First-principles data

According to RPBE, GdFe3(BO3)4 (gadolinium iron borate) in R32, No. 155 has a conventional cell volume (hexagonal axes) of 638.4 Å³ and a number of atoms in the cell of 60.
At the SevenNet-0 (machine-learned potential) level, CaTe2 in Pa-3, No. 205 shows a cell volume V of 435.1 Å³, a number of formula units Z of 4 and a volume per atom of 36.26 Å³.
At the DFT-PBE level, B5NP2As2 in R3m, No. 160 shows a conventional cell volume (hexagonal axes) of 346.5 Å³ and a number of formula units Z of 3.
At the r2SCAN+rVV10 level, Te2SO7 in Pmn21, No. 31 shows a volume of the unit cell of 284.4 Å³, a number of atoms in the cell of 20 and a volume per atom of 14.22 Å³.
At the r2SCAN+rVV10 level, cubic antiperovskite Ba3SbN in Pm-3m, No. 221 shows a unit cell volume (Z = 1) of 164.5 Å³ and a volume per atom of 32.90 Å³.
According to PBEsol0+SOC, Ag4Zr2Se3S3 in Cm, No. 8 has a volume of the unit cell of 529.9 Å³ and a number of atoms in the cell of 24.
According to r2SCAN+rVV10, Pd4InAl in Pmn21, No. 31 has a cell volume (12 atoms) of 183.7 Å³.
At the DFT-PBEsol level, Ca2Pt in Fm-3m, No. 225 shows a unit-cell volume of 325.4 Å³ and a number of atoms in the cell of 12.
According to r2SCAN+rVV10, CdSbP in C2 has a volume of the unit cell (Z = 4) of 315.8 Å³ and a volume per atom of 26.32 Å³.
At the r2SCAN+SOC level, Cu2GeSe2Te in Imm2, No. 44 shows a unit-cell volume (12 atoms) of 278.5 Å³ and a volume per atom of 23.20 Å³.
At the PET-OMAD-S (machine-learned potential) level, Ca3Cd4In2 in C2/m, No. 12 shows a unit cell volume (18 atoms) of 450.2 Å³.
According to DFT-PBE, Hg4Se3S in P-43m, No. 215 has a conventional cell volume of 237.2 Å³ and a number of atoms in the cell of 8.
At the DFT-PBE level, low-temperature monoclinic cesium dihydrogen phosphate shows a unit cell volume of 250.7 Å³, a number of atoms in the cell of 16 and a volume per atom of 15.67 Å³.
According to DFT (LDA), LiNi4Sb in F-43m, No. 216 has a unit-cell volume (24 atoms) of 291.6 Å³.
At the BEEF-vdW level, HgBe5S3Se3 in P3m1 shows a volume of the conventional unit cell (Z = 1) of 214.6 Å³ and a volume per atom of 17.89 Å³.
At the MS-B86bl level, Hf3Rh in Pm-3n, No. 223 shows a unit cell volume of 152.2 Å³ and a number of formula units Z of 2.